{"formula": "AuSiF6", "sg": "P-1", "xc": "r2SCAN meta-GGA", "C45 [GPa]": 5.3, "C46 [GPa]": 6.7, "C56 [GPa]": 15.1}
{"formula": "monoclinic BaBiO3", "sg": "C2/m", "xc": "r2SCAN meta-GGA", "C44 [GPa]": 33.0, "C55 [GPa]": 62.1, "C66 [GPa]": 34.3, "C15 [GPa]": 5.8, "C25 [GPa]": -12.4, "C35 [GPa]": -10.4}
{"formula": "Rb2TeSe4", "sg": "C2/m", "xc": "r²SCAN+rVV10", "C44 [GPa]": 10.1, "C55 [GPa]": 14.4, "C66 [GPa]": 17.8, "C15 [GPa]": -6.6, "C25 [GPa]": -5.4, "C35 [GPa]": -2.5}
{"formula": "Y6GaSi2", "sg": "Immm", "xc": "r2SCAN meta-GGA", "C44 [GPa]": 47.4, "C55 [GPa]": 45.0, "C66 [GPa]": 45.4}
{"formula": "NiPt4Cu3", "sg": "I4/mmm", "xc": "r2SCAN meta-GGA", "C11 [GPa]": 300, "C12 [GPa]": 187, "C13 [GPa]": 192, "C33 [GPa]": 245, "C44 [GPa]": 102, "C66 [GPa]": 97.8}
{"formula": "Ga2TeS2", "sg": "Cc", "xc": "r²SCAN+rVV10", "C46 [GPa]": -2.4}
{"formula": "YCrSnO6", "sg": "Cc", "xc": "r²SCAN+U", "C46 [GPa]": -23.5}
{"formula": "CuP2", "sg": "P21/c", "xc": "r2SCAN meta-GGA", "C11 [GPa]": 176, "C12 [GPa]": 66.8, "C13 [GPa]": 74.5, "C22 [GPa]": 165, "C23 [GPa]": 66.0, "C33 [GPa]": 143}
{"formula": "La3BiN", "sg": "P63/mmc", "xc": "r²SCAN+rVV10", "C11 [GPa]": 97.1, "C12 [GPa]": 52.2, "C13 [GPa]": 30.1, "C33 [GPa]": 111, "C44 [GPa]": 29.7}
{"formula": "V4O7F5", "sg": "P1", "xc": "r²SCAN+U", "C44 [GPa]": 37.9, "C55 [GPa]": 59.0, "C66 [GPa]": 34.5, "C14 [GPa]": 20.5, "C15 [GPa]": -2.1, "C16 [GPa]": 0.3}
{"formula": "Cu5AuGa2", "sg": "I4/mmm", "xc": "r2SCAN meta-GGA", "C11 [GPa]": 200, "C12 [GPa]": 97.2, "C13 [GPa]": 143, "C33 [GPa]": 163, "C44 [GPa]": 76.1, "C66 [GPa]": 34.0}
{"formula": "Na6ZnS4", "sg": "P63mc", "xc": "r2SCAN meta-GGA", "C11 [GPa]": 59.3, "C12 [GPa]": 29.5, "C13 [GPa]": 20.2, "C33 [GPa]": 53.1, "C44 [GPa]": 16.2}
{"formula": "Pd6AgBi", "sg": "P4/mmm", "xc": "r2SCAN meta-GGA", "C11 [GPa]": 228, "C12 [GPa]": 91.5, "C13 [GPa]": 137, "C33 [GPa]": 178, "C44 [GPa]": 53.9, "C66 [GPa]": 9.6}
{"formula": "Ca2ZnMoO6", "sg": "P21/c", "xc": "r2SCAN meta-GGA", "C46 [GPa]": 2.3}
{"formula": "MnFe2Zn6", "sg": "C2/m", "xc": "r2SCAN meta-GGA", "C11 [GPa]": 209, "C12 [GPa]": 34.3, "C13 [GPa]": 74.9, "C22 [GPa]": 215, "C23 [GPa]": 98.5, "C33 [GPa]": 155}
{"formula": "Sr2PdSnO6", "sg": "P21/c", "xc": "r2SCAN meta-GGA", "C44 [GPa]": 77.4, "C55 [GPa]": 72.8, "C66 [GPa]": 73.5, "C15 [GPa]": -6.1, "C25 [GPa]": -4.5, "C35 [GPa]": 9.3}